Compound  Symmetry  Method  Result
BaMg9Ga3  C2/m  r2SCAN  free-carrier plasma energy without interband screening 4.78 eV; minimum Drude plasma frequency over polarization directions 3.79 eV; lowest plasmon frequency 11.23 eV; plasmonic quality factor −ε1/ε2 at 633 nm 0.96; total solar absorptance of an opaque surface 23 %; visible light transmittance of a 10 nm film 19 %
HfBi  P213  r2SCAN  free-carrier plasma energy without interband screening 3.94 eV; lowest plasmon frequency 16.60 eV; total solar absorptance of an opaque surface 49 %; visible light transmittance of a 10 nm film 23 %; average imaginary part of the interband relative permittivity (800–2500 nm) 21
MgPtSi  Pnma  r2SCAN  free-carrier plasma energy without interband screening 5.21 eV; minimum Drude plasma frequency over polarization directions 4.53 eV; lowest plasmon frequency 18.96 eV; plasmonic quality factor −ε1/ε2 at 633 nm 0.56; total solar absorptance of an opaque surface 35 %; visible light transmittance of a 10 nm film 31 %
YSc2Zn3  P4/mmm  r2SCAN  free-carrier plasma energy without interband screening 4.23 eV; minimum Drude plasma frequency over polarization directions 3.76 eV; lowest plasmon frequency 13.18 eV; total solar absorptance of an opaque surface 48 %; visible light transmittance of a 10 nm film 28 %; spectral width of the hyperbolic regime 0.00 eV
Nb3AuC2  P63/mmc  r2SCAN  free-carrier plasma energy without interband screening 3.67 eV; minimum Drude plasma frequency over polarization directions 3.51 eV; lowest plasmon frequency 17.31 eV; plasmonic quality factor −ε1/ε2 at 633 nm 0.34; total solar absorptance of an opaque surface 39 %; visible light transmittance of a 10 nm film 23 %
Zn2In2Ga3  C2/m  r2SCAN  free-carrier plasma energy without interband screening 8.89 eV; minimum Drude plasma frequency over polarization directions 7.63 eV; lowest plasmon frequency 12.42 eV; plasmonic quality factor −ε1/ε2 at 633 nm 1.8; total solar absorptance of an opaque surface 12 %; visible light transmittance of a 10 nm film 10 %
Au4Ga  Cmmm  r2SCAN  free-carrier plasma energy without interband screening 7.53 eV; minimum Drude plasma frequency over polarization directions 7.34 eV; plasmonic quality factor −ε1/ε2 at 633 nm 2.1; total solar absorptance of an opaque surface 21 %; visible light transmittance of a 10 nm film 37 %; spectral width of the hyperbolic regime 0.00 eV
Sc4NiRh2Ga  R-3m  r2SCAN  free-carrier plasma energy without interband screening 4.93 eV; minimum Drude plasma frequency over polarization directions 4.73 eV; lowest plasmon frequency 13.40 eV; plasmonic quality factor −ε1/ε2 at 633 nm 0.18; total solar absorptance of an opaque surface 41 %; visible light transmittance of a 10 nm film 51 %